Co3Ni7 (010) [C2/m], top layer Co3Ni7, then Co3Ni7 by r2SCAN → local moment on the cobalt atoms nearest the surface 2.14 μB, local moment on the nickel atoms nearest the surface 0.85 μB
tetragonal CuAl2 (211) deposited on α-CdP2 (100) by r2SCAN+rVV10 (remark: this method failed a lab check: work of separation) → interfacial work of separation 1.14 J/m2
Na2CrO4·4H2O [P21/c], (011) surface, ending in H over half a plane of O, half a plane of O, H, NaH2 and OH2, from the bulk band edges by r2SCAN → surface electron affinity 3.72 eV
spinel Co3O4 by PBEsol+U → frequency of the strongest IR mode 580 cm-1, infrared intensity IIR of the strongest IR-active phonon 2151 km/mol, ΣI_IR 3160 km/mol, frequency of the highest polar LO mode 699 cm-1
Imma Ca3GeO(001) on Pnnm RuSb2(110) by r2SCAN+rVV10 with HSE06 band edges → Ev(Ca3GeO) - Ev(RuSb2) 0.94 eV, Ec(Ca3GeO) - Ec(RuSb2) 1.02 eV
Y2Be2SiO7 [P-42_1m] by r2SCAN → ratio of bulk modulus to shear modulus 1.78, longitudinal speed of sound 8.26 km s⁻¹, S-wave velocity VS 4.68 km s⁻¹, average sound velocity 5.20 km s⁻¹, Debye characteristic temperature 707 K, minimum lattice contribution to the thermal conductivity 2.0 W/(m·K)
CdHgSeTe [Pmm2], +3% biaxial strain in the (010) plane by PBEsol → computed bandgap 0.00 eV
In8As7P [F-43m], native P interstitial, in the growth that favours it most by r2SCAN+rVV10 with HSE06 band edges → formation energy at the VBM for charge state +1 2.21 eV, formation energy at the VBM for charge state 0 2.53 eV, formation energy at the VBM for charge state -1 3.44 eV